First-principles data

At the r2SCAN+rVV10 level, Ba$_3$Ge$_2$Bi$_2$ in Immm, orthorhombic shows a density of states at the Fermi level with spin-orbit coupling of 0.44 per eV per atom.

At the r²SCAN level, Zr3Co2IrGa3 in P-62m shows a density of states at the Fermi level with spin-orbit coupling of 0.60 per eV per atom.

According to r²SCAN, MnIr$_5$ intermetallic in Cm, monoclinic has a density of states at the Fermi level with spin-orbit coupling of 0.95 per eV per atom and an E$_{coh}$ (SOC) of 5.99 eV per atom.

According to r²SCAN, sodium tin sulfide (NaSnS$_2$) in R-3m, rhombohedral has a density of states at the Fermi level with spin-orbit coupling of 0.58 per eV per atom.

According to r²SCAN, gold indium germanide (Au$_4$InGe) in C2/m, monoclinic has a density of states at the Fermi level with spin-orbit coupling of 0.29 per eV per atom.

According to r2SCAN+rVV10, AuLa4SeTe2 in P2/m, #10 has a density of states at the Fermi level with spin-orbit coupling of 0.80 per eV per atom.

At the r²SCAN level, La$_2$Pt$_3$Zn$_4$Ga intermetallic in P-4m2, tetragonal shows a density of states at the Fermi level with spin-orbit coupling of 0.48 per eV per atom.

According to r²SCAN, NiIrPt intermetallic in P4mm, tetragonal has a density of states at the Fermi level with spin-orbit coupling of 0.86 per eV per atom and an E$_{coh}$ (SOC) of 5.40 eV per atom.

According to r²SCAN, Au$_6$Zn$_3$Ga intermetallic in P2$_1$/m, monoclinic has a density of states at the Fermi level with spin-orbit coupling of 0.27 per eV per atom.

According to r²SCAN, Sc2Pt3 in Fdd2 has a density of states at the Fermi level with spin-orbit coupling of 0.39 per eV per atom and an E$_{coh}$ (SOC) of 5.84 eV per atom.

At the r²SCAN level, La$_2$Pt$_6$Zn intermetallic in P-3m1, trigonal shows a density of states at the Fermi level with spin-orbit coupling of 0.34 per eV per atom and an E$_{coh}$ (SOC) of 5.37 eV per atom.

According to r²SCAN, barium iridium gallium silicide (BaIr$_2$GaSi) in P4/nmm, tetragonal has a density of states at the Fermi level with spin-orbit coupling of 0.35 per eV per atom.